hexagonal Sr₃SbBO₃ (P6₃/mmc), N-for-O substitution (NO); r²SCAN with HSE06 band edges (remark: further charges may be stable); (0/1−) acceptor level above the valence band 0.93 eV; (0/1−) acceptor level below the conduction band 2.00 eV
cuprite Cu₂O, Cl–Zn defect pair (ClO–ZnCu); r²SCAN (remark: the host may rearrange around Cl_O–Zn_Cu(-1); the host may rearrange around Cl_O–Zn_Cu(-2)); (1−/2−) double acceptor level above the valence band 1.10 eV
cubic TaRuAs (F4̄3m), Si-for-As substitution (SiAs); HSE06; (0/1−) acceptor level above the valence band 0.01 eV; (0/1−) acceptor level below the conduction band 1.32 eV
cubic Sr₆TiO₈ (Fm3̄m), O vacancy (VO), Wyckoff position 24e at (0.2, 0, 0); DD-RSH-CAM (remark: further charges may be stable); (2+/1+) double donor level above the valence band 3.89 eV; (2+/1+) double donor level below the conduction band 2.35 eV; (1+/0) donor level above the valence band 5.09 eV; (1+/0) donor level below the conduction band 1.15 eV
α-BaZn₂As₂ (Pnma), Zn vacancy (VZn), Wyckoff 4c, x = 0.1, y = 0.25, z = 0.05; r²SCAN with HSE06 band edges; (0/1−) acceptor level above the valence band 0.01 eV; (0/1−) acceptor level below the conduction band 0.77 eV; (1−/2−) double acceptor level above the valence band 0.04 eV; (1−/2−) double acceptor level below the conduction band 0.74 eV
tetragonal Ba₁₃Sn₈Si₆As₂₂ (I4̄2m), In-for-Sn substitution (InSn); HSE06; (1+/0) donor level above the valence band 0.20 eV; (1+/0) donor level below the conduction band 0.98 eV; (0/1−) acceptor level above the valence band 0.44 eV; (0/1−) acceptor level below the conduction band 0.73 eV
alpha-Al₂O₃, C–O defect pair (C_Al–Oᵢ); PBE0; (2+/1+) double donor level above the valence band 1.95 eV; (1+/1−) transition level above the valence band 3.37 eV; (1−/3−) transition level above the valence band 5.83 eV
Sr5SeS4 (C2/m), interstitial Se; HSE06 (remark: further charges may be stable); (2+/0) transition level above the valence band 0.49 eV; (2+/0) transition level below the conduction band 2.81 eV
orthorhombic BeGeN₂ (Pna2₁), Ge-on-N antisite defect (GeN), 4a (0.09, 0.63, 0.39); DD-RSH-CAM (remark: further charges may be stable); (3+/2+) triple donor level above the valence band 1.31 eV; (3+/2+) triple donor level below the conduction band 4.36 eV; (2+/1+) double donor level above the valence band 1.40 eV; (2+/1+) double donor level below the conduction band 4.27 eV; (1+/0) donor level above the valence band 2.27 eV; (1+/0) donor level below the conduction band 3.40 eV
wadeite (K₂ZrSi₃O₉), Al-for-Zr substitution (AlZr); r²SCAN with HSE06 band edges (remark: further charges may be stable); (0/1−) acceptor level above the valence band 2.16 eV; (0/1−) acceptor level below the conduction band 4.52 eV
monoclinic BaWTeO₅F₂ (P2₁/c), La-for-Ba substitution (LaBa); HSE06 (remark: further charges may be stable); (1+/0) donor level above the valence band 3.69 eV; (1+/0) donor level below the conduction band 0.84 eV
rhombohedral SrTiO₃ (R3̄c), Sr vacancy (VSr); r²SCAN with HSE06 band edges (remark: further charges may be stable; By its imaginary polar vibration the perfect crystal would distort at 0 K, and these numbers are for the undistorted form); (2+/2−) transition level above the valence band 0.52 eV; (2+/2−) transition level below the conduction band 2.88 eV
hexagonal ZrS₂ (P6₃mc), interstitial S (Sᵢ); r²SCAN+rVV10 with HSE06 band edges; (2+/0) transition level above the valence band 0.63 eV; (2+/0) transition level below the conduction band 1.16 eV; (0/2−) transition level above the valence band 1.69 eV; (0/2−) transition level below the conduction band 0.09 eV
tetragonal Na₅Pr₄Si₄O₁₆F (I4̄), Cl-for-O substitution (ClO), at (x, y, z) = (0.11, 0.38, 0.03), Wyckoff 8g; DD-RSH-CAM (remark: 4f levels left out); (1+/1−) transition level above the valence band 6.69 eV; (1+/1−) transition level below the conduction band 1.65 eV
tetragonal KCdSb (P4/nmm), Tm-for-Cd substitution (TmCd); r²SCAN+rVV10 with HSE06 band edges (remark: further charges may be stable; 4f levels left out); (1+/0) donor level above the valence band 0.36 eV; (1+/0) donor level below the conduction band 0.01 eV
triclinic C₂H₄CdN₈O₂ (P1̄), N vacancy (VN), Wyck. 2i, x/a = 0.24, y/b = 0.89, z/c = 1.0; HSE06; (1+/0) donor level above the valence band 0.90 eV; (1+/0) donor level below the conduction band 3.95 eV; (0/1−) acceptor level above the valence band 3.14 eV; (0/1−) acceptor level below the conduction band 1.70 eV
β-Ga₂O₃ (C2/m), Al–Ga defect pair (Al_Ga–Gaᵢ); r²SCAN; (3+/1+) transition level above the valence band 2.71 eV
monoclinic Cs₂RbGe₂Br₇ (C2/m), Ba-for-Rb substitution (BaRb); DD-RSH-CAM; (1+/0) donor level above the valence band 2.35 eV; (1+/0) donor level below the conduction band 0.00 eV
beta-Ge₃N₄ (P6₃/m), Si-for-N substitution (SiN), Wyckoff site 6h, x = 0.33, y = 0.3, z = 0.25; r²SCAN with HSE06 band edges; (2+/1+) double donor level above the valence band 1.26 eV; (2+/1+) double donor level below the conduction band 2.44 eV; (1+/0) donor level above the valence band 2.89 eV; (1+/0) donor level below the conduction band 0.81 eV; (0/1−) acceptor level above the valence band 3.23 eV; (0/1−) acceptor level below the conduction band 0.47 eV
monoclinic Sr₂Bi₂O₂S₃ (C2/m), S vacancy (VS), Wyck. 4i, x/a = 0.37, y/b = 0, z/c = 0.29; r²SCAN with HSE06 band edges (remark: further charges may be stable); (2+/0) transition level above the valence band 1.14 eV; (2+/0) transition level below the conduction band 0.94 eV; (0/2−) transition level above the valence band 1.73 eV; (0/2−) transition level below the conduction band 0.35 eV
monoclinic CuBeGaSe₃ (Cm), Be vacancy (VBe); r²SCAN with HSE06 band edges (remark: further charges may be stable); (1−/2−) double acceptor level above the valence band 0.32 eV; (1−/2−) double acceptor level below the conduction band 1.47 eV
monoclinic YCo₃O₆ (C2/m), interstitial O (Oᵢ); DD-RSH-CAM (remark: further charges may be stable); (0/1−) acceptor level above the valence band 2.87 eV; (0/1−) acceptor level below the conduction band 3.67 eV; (1−/2−) double acceptor level above the valence band 4.60 eV; (1−/2−) double acceptor level below the conduction band 1.94 eV
wurtz-kesterite Ag₂ZnSiS₄, F-for-S substitution (FS), 2a (0.82, 0.34, 0.72); HSE06; (1+/1−) transition level above the valence band 2.54 eV; (1+/1−) transition level below the conduction band 0.41 eV
MgGa2SnAs4 (I-42m), Al on Sn's site; HSE06; (0/1−) acceptor level above the valence band 0.03 eV; (0/1−) acceptor level below the conduction band 1.14 eV